Mn-Ni-Pd compound Mn3NiPd12 (space group P4/mmm, No. 123); DFT (r2SCAN); E_above_hull: 20 meV per atom; atomization energy per atom: 4.23 eV per atom; N(E_F): 0.87 per eV per atom; bare electronic specific heat coefficient γ: 33.0 mJ/(mol K²); ρ: 10.63 g/cm³
Zr-Au-In compound Zr3AuIn2 (space group P4/mmm, No. 123); DFT (r2SCAN); E_above_hull: 13 meV per atom; atomization energy per atom: 4.69 eV per atom; N(E_F): 0.65 per eV per atom; bare electronic specific heat coefficient γ: 9.18 mJ/(mol K²); ρ: 9.19 g/cm³; formation energy per atom including spin-orbit coupling: -0.492 eV per atom